monoclinic GaBiS₃ in P2₁/m; r²SCAN+rVV10+SOC; unit cell volume: 238.7 Å³; number of atoms in the cell: 10
CuAu-ordered Al₀.₅Ga₀.₅As; PET-OMAD-S (machine-learned potential); unit cell volume: 91.35 Å³; number of atoms in the cell: 4
Li4GeS4 in Pnma; GGA-PBE; conventional cell volume (36 atoms): 683.3 Å³
tetragonal Zr₅GeSb₂ in I4/mcm; r²SCAN; unit cell volume (Z = 4): 679.4 Å³
trigonal CaSiBr in P-3m1; r²SCAN+rVV10; conventional cell volume (Z = 2): 155.6 Å³
Sc2GaTe in Cmcm; r²SCAN; volume of the conventional unit cell: 362.4 Å³; number of formula units Z: 4; volume per atom: 22.65 Å³
cinnabar-phase HgSe in P3₁21; GGA-PBEsol; unit cell volume: 138.4 Å³; number of atoms in the cell: 6; volume per atom: 23.07 Å³
orthorhombic WTlO₄ in Cmmm; r²SCAN; cell volume V: 167.6 Å³; number of formula units Z: 2